[r2SCAN+rVV10] C₁₅H₁₆N₄O₄ (C222₁): electron occupation of the 2p subshell per carbon atom = 2.7, C 2p-band center vs. VBM (occupied states) = -5.32 eV, electron occupation of the 1s subshell per hydrogen atom = 0.6, H 1s-band center vs. VBM (occupied states) = -6.87 eV, electron occupation of the 2p subshell per oxygen atom = 4.8, O 2p-band center vs. VBM (occupied states) = -4.82 eV
[ωB97X] CaMg₂S₂Se (Immm) (remark: doubtful: it includes the strain energy of another functional's geometry): energy of mixing ΔE_mix (reference states: CaMg₂S₃ and CaMg₂Se₃, both in space group Immm) = 5.627 meV atom⁻¹
[PBEsol] Co₆Cu₂In₅Ni₂Ti₅ (I4̄m2): atomic volume = 13.8 Å^3/atom
[r2SCAN+rVV10] amorphous Sn40Zn36In24 oxide (remark: a learned potential made the glass; this method failed its lab check; its conductivities tend to be low): Allen–Feldman κ at 100 K = 0.449 W/m·K, Allen–Feldman κ at 150 K = 0.591 W/m·K, Allen–Feldman κ at 200 K = 0.688 W/m·K, Allen–Feldman κ at 250 K = 0.755 W/m·K, Allen–Feldman κ at 400 K = 0.858 W/m·K, Allen–Feldman κ at 500 K = 0.889 W/m·K
[HSE06] BiLiO₈Te₂ (C2/c), temperature: 300: lattice thermal conductivity along the most conductive direction at 300 K from the Boltzmann transport equation with HSE06 = 3.88 W/m·K, HSE06-BTE average κ_lat at 300 K with no isotope scattering = 2.51 W/m·K, Γ_4ph/Γ_total of heat-carrying modes (300 K, BTE, HSE06) = 11.3 %, phonon mean free path at 50% cumulative lattice thermal conductivity at 300 K (BTE, HSE06) = 8.9 nm, a-axis lattice thermal conductivity at 300 K (BTE, HSE06) = 1.03 W/m·K, HSE06 phonon thermal conductivity in the b direction at 300 K from Boltzmann transport theory = 2.79 W/m·K
[r²SCAN] Au₃Sb₂Sn (I4/mmm): bulk modulus B0 = 80 GPa
[r²SCAN] BaO₆PdW (P312): computed smallest direct gap = 1.87 eV, computed band gap including spin-orbit coupling = 1.77 eV
[r²SCAN] Au₃F₄IrO (P1̄): maximum atomic magnetic moment μ_max = 0.32 μ_B
[r²SCAN] Al2CTe (I-42d): maximum thickness-shear electromechanical coupling coefficient k² = 0.5 %, maximum e31,f = 0.28 C/m², (e31,f²/ε)_max = 0.9 GPa
[r²SCAN] CrPdAl2 (P4/mmm): electron occupation of the 3d subshell per chromium atom = 5.1, DOS-weighted average of E − EF over occupied Cr 3d states = -2.60 eV, electron occupation of the 4d subshell per palladium atom = 9.3, DOS-weighted average of E − EF over occupied Pd 4d states = -4.45 eV, electron occupation of the 3p subshell per aluminum atom = 2.3, DOS-weighted average of E − EF over occupied Al 3p states = -4.24 eV
[DD-RSH-CAM] δ-GeS2 (I41/acd), Al on Ge's site (remark: further charges may be stable): transition level ε(1+/0) measured from the VBM = 0.43 eV, transition level ε(1+/0) measured down from the CBM = 3.68 eV, transition level ε(0/1−) measured from the VBM = 1.15 eV, transition level ε(0/1−) measured down from the CBM = 2.97 eV
[r2SCAN+rVV10] hexagonal MoS₂(0001) covered by cubic La(111) (remark: this method failed a lab check: work of separation): W_sep = 1.43 J/m²
[r2SCAN+rVV10] ordered W₀.₈₇₅Mo₀.₁₂₅Se₂ (P6̄m2), neutral Va_Mo center, Mo-rich: net magnetic moment change Δμ = 0.0 μ_B
[r²SCAN] La2Cu3ZnGe4 (P-4m2): plasma energy = 4.01 eV, Fermi velocity vF (rms) = 6.63 ×10⁵ m/s, product of resistivity and mean free path = 21.8 ×10⁻¹⁶ Ω m², ħω_p,min = 3.19 eV, ħω_p (max) = 4.36 eV, ρ0λ along the best axis = 19.6 ×10⁻¹⁶ Ω m²
[r2SCAN+rVV10] film of Pb(111) on NbC(110): W_sep = 2.11 J/m², work of adhesion (capped at twice the metal surface energy) = 0.93 J/m², equilibrium wetting angle θeq = 0 °, separation between the metal and substrate slabs = 2.22 angstrom
[r2SCAN+rVV10] AsHSr₂ (P2₁/c): band-gap shift per unit pressure = -23.3 meV/GPa, computed hydrostatic deformation potential of the gap (dE_g/dlnV) = 0.85 eV, computed logarithmic volume derivative of the minimum direct bandgap = 1.57 eV, hydrostatic bulk modulus = 36.3 GPa
[r²SCAN] CsHfI3 (P63/mmc): DOS within ~0.2 eV of EF = 0.538 states/eV per atom
[PET-OMat-S (machine-learned potential)] CoRh₂Se₆ (C2/m): atomic volume = 18.8 Å^3/atom
[r²SCAN] Pd8GaAl2 (Immm): magnitude of the Al quadrupole coupling constant = 1.28 MHz, highest nuclear quadrupole resonance frequency of aluminum = 0.383 MHz
[r2SCAN+U+rVV10] Cl₈Co₂RbSb (R3̄): mean atoms-in-molecules (AIM) basin volume for Rb = 29.4 Å3, mean atoms-in-molecules (AIM) basin volume for Co = 12.9 Å3, mean atoms-in-molecules (AIM) basin volume for Sb = 18.5 Å3, mean atoms-in-molecules (AIM) basin volume for Cl = 30.3 Å3
[HSE06] C₁₀H₂₂MnN₄O₁₆P₄ (P1̄): computed band gap = 4.76 eV
[r²SCAN] Ba₂MoO₈W (I4̄), at 300 K: cubic-to-harmonic force ratio in percent at classical thermal displacements = 14, percentage contribution of four-phonon processes to the scattering of heat-carrying phonons = 10, 100 × κC/(κP + κC) = 10
[LDA] HfMoN₄Ti₂ (P3m1): E_form = -1.70 eV per atom
[r2SCAN+rVV10] BaCu₂LaSb₂ (P3̄m1): reflectance at 450 nm = 37 %, reflectance at 550 nm = 45 %, reflectance at 633 nm = 52 %, reflectance at 650 nm = 52 %
[N12] BiCsSn(101̄0) (P6₃mc), 4.0 Å film: CBM depth below vacuum = 3.18 eV
[r²SCAN] KY(SeO4)2 (C2/m): nearest-neighbour Se–O distance = 1.61 angstrom, nearest-neighbour Y–O distance = 2.22 angstrom, nearest-neighbour K–O distance = 2.85 angstrom
[r2SCAN+U] Ac₂CrMnO₆ (Cmmm): Mn-3d N(EF) per eV per Mn atom = 0.20, Cr-3d N(EF) per eV per Cr atom = 0.022, Ac-6d N(EF) per eV per Ac atom = 0.001, Ac-5f N(EF) per eV per Ac atom = 0.001, O-2p N(EF) per eV per O atom = 0.028
[r2SCAN+rVV10] InSe(0001) (P6̄m2) covered by Mo₃Ga(111): minimum atom–atom distance between film and substrate = 2.57 angstrom, interfacial dipole = -1.18 eV
[r²SCAN] AgCa₆Mg (I4/mmm): electron occupation of the 4d subshell per silver atom = 9.9, DOS-weighted average of E − EF over occupied Ag 4d states = -4.68 eV
[r2SCAN with spin–orbit coupling] HfNi4Pd (F-43m): orbital moment μL of Hf for spins parallel to the a axis = -0.005 μ_B, orbital moment μL of Ni for spins parallel to the a axis = 0.027 μ_B, orbital moment μL of Pd for spins parallel to the a axis = 0.009 μ_B
[r²SCAN] Ba₂IrO₆Rb₂ (C2/m): computed band gap = 1.07 eV
[r²SCAN] amorphous Fe69Ni21Zr10 (remark: a learned potential made the glass): ρ = 7.779 g/cm3, per-atom formation energy = 0.029 eV per atom